vdW-DF3-opt2 predicts that alamosite (PbSiO3) has a unit cell volume of 895.2 Å³, a number of formula units Z of 12 and a volume per atom of 14.92 Å³.
PET-OMat-S+D3(BJ) (machine-learned potential) gives hexagonal Y2O3 in #164 a unit cell volume of 67.29 Å³, a number of atoms in the cell of 5 and a volume per atom of 13.46 Å³.